Computed values

Within r2SCAN, Ba5SrSi2O10 (space group Fmm2) is found to have a total spin moment per formula unit of 0.00 μB.

beta-MgH2 (space group Pa-3) was studied in r2SCAN, where its total spin moment per formula unit equals 0.00 μB.

SbSI (space group Pmmn) was studied in r2SCAN+D4, where its total spin moment per formula unit equals 0.00 μB.

Within r2SCAN, AlMoO3 (space group P-31m) is found to have a total spin moment per formula unit of 0.00 μB.

Within HSEsol, BaAs2S4 (space group P21/c) is found to have a total spin moment per formula unit of 0.00 μB.

rhombohedral Ni3Se2 was studied in r2SCAN, where its total spin moment per formula unit equals 0.00 μB.

Within TASK, FeCoGa (space group P3m1) (remark: another spin order may be lower) is found to have a total spin moment per formula unit of 3.68 μB.

Within r2SCAN, HfSiAs (space group P4/nmm) is found to have a total spin moment per formula unit of 0.00 μB.

Cs6InAs3 (space group P21/m) was studied in PBE, where its total spin moment per formula unit equals 0.00 μB.

Zr3Nb2NiBi3 (space group P63/mcm) was studied in r2SCAN, where its total spin moment per formula unit equals 0.00 μB.

AgPaSe3 (space group R-3) was studied in r2SCAN+D4, where its total spin moment per formula unit equals 0.00 μB.

Li2PdPb (space group Fm-3m) was studied in r2SCAN, where its total spin moment per formula unit equals 0.00 μB.

AgAuBr2 (space group C2/m) was studied in r2SCAN, where its total spin moment per formula unit equals 0.00 μB.

Within r2SCAN, MgPdCd (space group P-3m1) is found to have a total spin moment per formula unit of 0.00 μB.

Within r2SCAN+rVV10, CuSbAs2 (space group I-42d) is found to have a total spin moment per formula unit of 0.00 μB.

Within LDA, pyrophanite (MnTiO3) (space group R-3) is found to have a total spin moment per formula unit of 0.00 μB.